La2Pt5Zn5 (Pmmm) by DFT (r2SCAN) → La 5d PDOS at EF (states/eV/La atom) 0.84, La 4f PDOS at EF (states/eV/La atom) 0.082, Pt 5d PDOS at EF (states/eV/Pt atom) 0.19, Zn 3d PDOS at EF (states/eV/Zn atom) 0.012
SrPt2In5 (Immm) by DFT (r2SCAN) → Sr 4d PDOS at EF (states/eV/Sr atom) 0.23, Pt 5d PDOS at EF (states/eV/Pt atom) 0.17, In 5s PDOS at EF (states/eV/In atom) 0.042, In 5p PDOS at EF (states/eV/In atom) 0.24
Ti4ZnAl4 (I4/mmm) by DFT (r2SCAN) → Ti 3d PDOS at EF (states/eV/Ti atom) 1.19, Zn 3d PDOS at EF (states/eV/Zn atom) 0.024, Al 3p PDOS at EF (states/eV/Al atom) 0.30
Ba8RhAu2Sb (P2/m) by DFT (r2SCAN) → Ba 5d PDOS at EF (states/eV/Ba atom) 0.55, Rh 4d PDOS at EF (states/eV/Rh atom) 0.089, Au 5d PDOS at EF (states/eV/Au atom) 0.012, Sb 5s PDOS at EF (states/eV/Sb atom) 0.029, Sb 5p PDOS at EF (states/eV/Sb atom) 0.35
Ti2PdAs2 (P63/mmc) by DFT (r2SCAN) → Ti 3d PDOS at EF (states/eV/Ti atom) 0.68, Pd 4d PDOS at EF (states/eV/Pd atom) 0.092, As 4s PDOS at EF (states/eV/As atom) 0.014, As 4p PDOS at EF (states/eV/As atom) 0.031
Ca3Mg2Ag7 (R-3m) by DFT (r2SCAN) → Ca 3d PDOS at EF (states/eV/Ca atom) 0.62, Ag 4d PDOS at EF (states/eV/Ag atom) 0.046
Hf5Mn4Pd (P4/mmm) by DFT (r2SCAN) → Hf 5d PDOS at EF (states/eV/Hf atom) 0.44, Mn 3d PDOS at EF (states/eV/Mn atom) 0.57, Pd 4d PDOS at EF (states/eV/Pd atom) 0.10
Y3AgAl3Si2 (P-62m) by DFT (r2SCAN) → Y 4d PDOS at EF (states/eV/Y atom) 0.61, Ag 4d PDOS at EF (states/eV/Ag atom) 0.13, Al 3p PDOS at EF (states/eV/Al atom) 0.25, Si 3p PDOS at EF (states/eV/Si atom) 0.26
MgCuAuIn (F-43m) by DFT (r2SCAN) → Cu 3d PDOS at EF (states/eV/Cu atom) 0.055, Au 5d PDOS at EF (states/eV/Au atom) 0.059, In 5s PDOS at EF (states/eV/In atom) 0.064, In 5p PDOS at EF (states/eV/In atom) 0.40
Hf8RhCu3 (P4/mmm) by DFT (r2SCAN) → Hf 5d PDOS at EF (states/eV/Hf atom) 0.41, Rh 4d PDOS at EF (states/eV/Rh atom) 0.56, Cu 3d PDOS at EF (states/eV/Cu atom) 0.064
PdPtB (Pmn21) by DFT (r2SCAN) → Pd 4d PDOS at EF (states/eV/Pd atom) 0.15, Pt 5d PDOS at EF (states/eV/Pt atom) 0.17, B 2p PDOS at EF (states/eV/B atom) 0.19
Au2SiTe3 (Imm2) by r2SCAN+rVV10 → Au 5d PDOS at EF (states/eV/Au atom) 0.099, Si 3p PDOS at EF (states/eV/Si atom) 0.099, Te 5s PDOS at EF (states/eV/Te atom) 0.009, Te 5p PDOS at EF (states/eV/Te atom) 0.20
Sr2PtBi2 (C2/m) by r2SCAN+rVV10 → Sr 4d PDOS at EF (states/eV/Sr atom) 0.23, Pt 5d PDOS at EF (states/eV/Pt atom) 0.27, Bi 6s PDOS at EF (states/eV/Bi atom) 0.032, Bi 6p PDOS at EF (states/eV/Bi atom) 0.44
Pd8BiAs2 (P-1) by DFT (r2SCAN) → Pd 4d PDOS at EF (states/eV/Pd atom) 0.23, Bi 6s PDOS at EF (states/eV/Bi atom) 0.064, Bi 6p PDOS at EF (states/eV/Bi atom) 0.39, As 4s PDOS at EF (states/eV/As atom) 0.055, As 4p PDOS at EF (states/eV/As atom) 0.31
Ni12GaB5 (Immm) by DFT (r2SCAN) → Ni 3d PDOS at EF (states/eV/Ni atom) 0.50, Ga 4s PDOS at EF (states/eV/Ga atom) 0.028, Ga 4p PDOS at EF (states/eV/Ga atom) 0.28, B 2p PDOS at EF (states/eV/B atom) 0.21
Ba2Sr5Sb3O2 (I4/mmm) by r2SCAN+rVV10 → Ba 5d PDOS at EF (states/eV/Ba atom) 1.49, Sr 4d PDOS at EF (states/eV/Sr atom) 0.25, Sb 5s PDOS at EF (states/eV/Sb atom) 0.008, Sb 5p PDOS at EF (states/eV/Sb atom) 0.051, O 2p PDOS at EF (states/eV/O atom) 0.014
Mg3Al (Imm2) by DFT (r2SCAN) → Al 3p PDOS at EF (states/eV/Al atom) 0.47
Ti8InSb2 (C2/m) by DFT (r2SCAN) → Ti 3d PDOS at EF (states/eV/Ti atom) 0.67, In 5s PDOS at EF (states/eV/In atom) 0.005, In 5p PDOS at EF (states/eV/In atom) 0.12, Sb 5s PDOS at EF (states/eV/Sb atom) 0.009, Sb 5p PDOS at EF (states/eV/Sb atom) 0.094
Pd6Zn2As (P42/mnm) by DFT (r2SCAN) → Pd 4d PDOS at EF (states/eV/Pd atom) 0.31, Zn 3d PDOS at EF (states/eV/Zn atom) 0.008, As 4s PDOS at EF (states/eV/As atom) 0.097, As 4p PDOS at EF (states/eV/As atom) 0.54
Co2RhSi2 (P4/mbm) by DFT (r2SCAN) → Co 3d PDOS at EF (states/eV/Co atom) 0.80, Rh 4d PDOS at EF (states/eV/Rh atom) 1.10, Si 3p PDOS at EF (states/eV/Si atom) 0.15
La2PtSi (P21/m) by DFT (r2SCAN) → La 5d PDOS at EF (states/eV/La atom) 0.58, La 4f PDOS at EF (states/eV/La atom) 0.069, Pt 5d PDOS at EF (states/eV/Pt atom) 0.12, Si 3p PDOS at EF (states/eV/Si atom) 0.29
TiRh4 (I4/m) by DFT (r2SCAN) → Ti 3d PDOS at EF (states/eV/Ti atom) 0.33, Rh 4d PDOS at EF (states/eV/Rh atom) 0.69
La3RhPt8 (R-3m) by DFT (r2SCAN) → La 5d PDOS at EF (states/eV/La atom) 0.48, La 4f PDOS at EF (states/eV/La atom) 0.073, Rh 4d PDOS at EF (states/eV/Rh atom) 0.96, Pt 5d PDOS at EF (states/eV/Pt atom) 0.56
La2Cu3Ga4Ge (P-4m2) by DFT (r2SCAN) → La 5d PDOS at EF (states/eV/La atom) 0.65, La 4f PDOS at EF (states/eV/La atom) 0.078, Cu 3d PDOS at EF (states/eV/Cu atom) 0.11, Ga 4s PDOS at EF (states/eV/Ga atom) 0.035, Ga 4p PDOS at EF (states/eV/Ga atom) 0.31, Ge 4s PDOS at EF (states/eV/Ge atom) 0.031